{"compound": "Cu6GaO8", "space_group": "Fm-3m", "method": "DFT-r2SCAN", "bulk modulus K [GPa]": 156}
{"compound": "Y6WS12", "space_group": "R-3", "system": "-0.8% biaxial strain in the (0001) plane", "method": "r2SCAN0", "computed min. direct gap [eV]": 2.272}
{"compound": "MnNi4Au", "space_group": "P-1", "method": "DFT-PBEsol", "remark": "not the ground state", "density [g/cm³]": 11.44, "average nearest-neighbor distance [Å]": 2.484, "lattice parameter a [Å]": 3.533, "b-axis length [Å]": 4.412, "lattice parameter c [Å]": 5.219, "average nearest-neighbor distance at the 12-coordinate Ni site [Å]": 2.554}
{"compound": "K4As2Se5", "space_group": "P21/c", "method": "r2SCAN+rVV10", "hole eff. mass (b direction) [m₀]": 1.4, "hole effective mass mh* at 12° from [001] [m₀]": 2.2, "hole mass 12° off the bc-plane normal [m₀]": 11}
{"compound": "Fe4Pt3Ag2", "space_group": "C2/m", "method": "DFT-r2SCAN", "net spin moment [μB/atom]": 1.5}
{"compound": "a-Bi0.41La0.3W0.19Te0.1Ox", "method": "r2SCAN+rVV10", "remark": "a learned potential made the glass", "density [g/cm³]": 6.94}
{"compound": "RbRa2IO6", "space_group": "R-3", "method": "DFT-r2SCAN", "4p-projected electron count per Rb site in the occupied bands": 5.9, "rubidium 4p band centre (filled states only, valence band top at zero) [eV]": -8.91, "5p-projected electron count per I site in the occupied bands": 1.4, "iodine 5p band centre (filled states only, valence band top at zero) [eV]": -5.33, "2p-projected electron count per O site in the occupied bands": 5.2, "oxygen 2p band centre (filled states only, valence band top at zero) [eV]": -1.79}
{"compound": "LiSbF4", "space_group": "P2_1/c", "method": "DFT-HSE06", "computed band gap [eV]": 6.4}
{"compound": "Sc on Si(111)", "method": "r2SCAN with HSE06 band edges", "Schottky barrier height for electrons [eV]": 0.184, "Schottky barrier height for holes [eV]": 0.935, "experiment": "Sc on Si: Schottky barrier for electrons = 0.3 eV (lightly doped n-type, diode saturation current); Sc on Si (amorphous, a-Si:H): Schottky barrier for holes = 0.97 eV (film, hydrogenated amorphous Si, p-type, no intentional insulating layer, dark I-V)"}
{"compound": "La2CoNi5Cu4", "space_group": "Cmmm", "method": "DFT-HSE06", "degree of spin polarisation around EF [%]": 9.27, "largest local spin magnetic moment μ_spin [μ_B]": 1.900}
{"compound": "InGeTe2", "space_group": "R-3m", "system": "(0001)-plane biaxial strain: +3%", "method": "PET-OMAD-S (machine-learned potential)", "remark": "without LO-TO splitting", "highest-frequency Γ mode without LO–TO splitting [1/cm]": 139}
{"compound": "B4C", "space_group": "Cm", "system": "As on C's site, site 2a at 0.2 0 0.99", "method": "r2SCAN with HSE06 band edges", "PL band width W(300 K) for hole capture by the -1 state [eV]": 0.52}
{"compound": "HfFe4Ni15", "space_group": "P4/mmm", "method": "DFT-r2SCAN", "volume [Å³/atom]": 11}
{"compound": "MnP-type PtGe", "space_group": "Pnma", "system": "neutral Ge vacancy, Ge-rich", "method": "DFT-r2SCAN", "E_f (unrelaxed) [eV]": 1.35, "net magnetic moment change Δμ [μ_B]": 0.0}
{"compound": "PtS2", "space_group": "R-3m", "method": "r2SCAN+rVV10 and r2SCAN", "wavenumber ν̃ of the most intense IR line [1/cm]": 318, "band strength A of the most intense IR absorption [km/mol]": 313, "total infrared intensity [km/mol]": 313, "frequency of the highest polar LO mode [1/cm]": 333}
{"compound": "Pd4SnGe3", "space_group": "Pm", "method": "DFT-r2SCAN", "unscreened intraband plasma energy [eV]": 4.99, "minimum unscreened ħω_p over polarizations [eV]": 4.38, "position of the lowest plasmon resonance [eV]": 16.83, "plasmonic quality factor −ε1/ε2 at 633 nm": 0.00, "solar absorptivity of the opaque material [%]": 40, "luminous transmittance of a 10 nm thick film [%]": 20}
{"compound": "Ca2Pd6B", "space_group": "Fm-3m", "method": "DFT-r2SCAN", "volume [Å³/atom]": 16}
{"compound": "AgCuCoSn", "space_group": "Pmmm", "system": "+4.5% [010]/[100] shear strain", "method": "DFT-HSE06", "average DOS within approximately ±0.2 eV of the Fermi level [states/eV per atom]": 0.354, "avg. Fermi velocity vF [10⁵ m/s]": 5.943, "strain-induced change in total energy [meV atom⁻¹]": 9.010, "stress in shear [GPa]": 4.340}
{"compound": "Ba4Au3Ge20", "space_group": "Pm-3n", "method": "DFT-r2SCAN", "DOS at the Fermi level (SOC included) [per eV per atom]": 0.28}
{"compound": "Hf5NbFe4", "space_group": "P4/mmm", "method": "DFT-r2SCAN", "net spin moment [μB/atom]": 0.0}
{"compound": "K2AuCl4", "space_group": "P4/mmm", "method": "DFT-HSE06", "bulk modulus K [GPa]": 12}
{"compound": "a-Ta0.52Ba0.19Ti0.17Nb0.12Ox", "method": "r2SCAN+rVV10", "remark": "a learned potential made the glass", "optical dielectric constant": 4.08, "static dielectric constant ε0": 20.0}
{"compound": "GaSbO4", "space_group": "Cmmm", "method": "DFT-r2SCAN", "Fröhlich polaron constant α of conduction electrons": 1.11, "polaronic binding energy of a conduction electron [meV]": 83, "polaron-renormalized electron effective mass [m₀]": 0.30, "Frohlich coupling strength for holes": 2.66, "h⁺ polaron binding energy [meV]": 206, "polaron mass for holes [m₀]": 2.5}
{"compound": "NbSe4", "space_group": "P4/mcc", "method": "r2SCAN+DMFT at 600 K with a fixed double counting", "magnetic-ion share of the DMFT DOS at the gap edge where that share is smaller (0 if gapless or if a wide band sets the gap) [%]": 0.00}